First-principles data

| Compound | Space group | Case | Functional | Remark | Result |
|---|---|---|---|---|---|
| CaZn17Al | R3m | - | r2SCAN meta-GGA | - | electrons per atom (filled shells, Zn 3d) 10; band centre from the Fermi level (filled shells, Zn 3d) -7.84 eV; electrons per atom (filled shells, Al 3p) 3.2; band centre from the Fermi level (filled shells, Al 3p) -3.40 eV |
| Zr8Pd3Zn | P4/mmm | - | r2SCAN meta-GGA | - | electrons per atom (filled shells, Zr 4d) 3.1; band centre from the Fermi level (filled shells, Zr 4d) -1.69 eV; electrons per atom (filled shells, Pd 4d) 9.2; band centre from the Fermi level (filled shells, Pd 4d) -3.83 eV; electrons per atom (filled shells, Zn 3d) 9.9; band centre from the Fermi level (filled shells, Zn 3d) -7.34 eV |
| Rb2SnCl6 (rubidium hexachlorostannate(IV)) | Fm-3m | (111) facet, RbCl3 termination above Sn, from the bulk band edges | HSE06 hybrid DFT | - | surface ionization energy 7.75 eV |
| KMnCuAs2 | I-4m2 | - | r2SCAN meta-GGA | - | magnetisation 0.32 T; spin polarisation at Fermi level 100 % |
| (H3O)ReO4 | P-1 | - | r2SCAN+rVV10 | - | calculated least direct gap with spin-orbit coupling 4.50 eV |
| Ti3Co2Cu(110) slab | P4/mmm | film 4.2 angstroms in thickness | r2SCAN meta-GGA | doubtful: it includes the strain energy of another functional's geometry | surface energy 1.96 J/m2 |
| SrNi6In6 | Immm | - | r2SCAN meta-GGA | - | field gradient Vzz (Sr) -2.10 ×10²¹ V/m²; field gradient's asymmetry (Sr) 0.28; quadrupole coupling size (Sr) 15.5 MHz; highest NQR line (Sr) 2.57 MHz |
| K2AuCl4 | P4/mmm | - | r2SCAN+rVV10 | - | electron mass (in the ab plane) 4.9 m_e |